DFT results

compound	method	ΔE$_{mix}$ vs. Fm$\bar{3}$m Pd and Fm$\bar{3}$m Pt [meV atom⁻¹]
L10 PtPd	EAM (force field)	12.12